formula; symmetry; theory; result
Y3RbS4; No. 194; phonons alone in r2SCAN, at 300 K; "mean free path of electrons at 300 K in r2SCAN, with any correction for spin-orbit coupling 3.2 nm; phonon-limited resistivity at 300 K in r2SCAN, with any correction for spin-orbit coupling 84.05 μΩ cm"
SnCa2Ge2; No. 127; the Boltzmann equation for a metal (on r2SCAN's electron-phonon coupling, with PBEsol's spin-orbit correction); "mean free path of electrons at 300 K in r2SCAN, with any correction for spin-orbit coupling 5.3 nm; phonon-limited resistivity at 300 K 41.09 μΩ cm; resistivity at 300 K of a square wire 8 nm wide in r2SCAN, with any correction for spin-orbit coupling 53.1 μΩ cm; Drude lifetime of the electrons at 300 K in r2SCAN, with any correction for spin-orbit coupling 7.2 fs; ratio of the highest to the lowest resistivity by direction in r2SCAN, with any correction for spin-orbit coupling 1.50; phonon-limited resistivity at 300 K along the best direction in r2SCAN, with any correction for spin-orbit coupling 36.55 μΩ cm"